When GdN (space group Fm-3m) is calculated with GGA-PBEsol, the net magnetic moment is 7.00 μB per formula unit.
We ran r2SCAN+rVV10 on Si2B7C2P7 (space group P3m1) and found that its net magnetic moment is 0.00 μB per formula unit.
When Mn4HgGaC2 (space group No. 187) is calculated with r²SCAN (remark: another spin order may be lower), the net magnetic moment is 10.22 μB per formula unit.
When dimanganese arsenide (space group No. 129) is calculated with r²SCAN (remark: the magnetic order is undecided), the net magnetic moment is 0.00 μB per formula unit.
We ran r²SCAN on Bi2WO6 (space group P321) and found that its net magnetic moment is 0.00 μB per formula unit.
We ran r²SCAN on NaTe2IO8 (space group No. 15) and found that its net magnetic moment is 0.00 μB per formula unit.
We ran r²SCAN on W5AuBi (space group No. 6) and found that its net magnetic moment is 0.00 μB per formula unit.
When Re3FePdNi3 (space group No. 99) is calculated with HSE (remark: another spin order may be lower), the net magnetic moment is 4.84 μB per formula unit.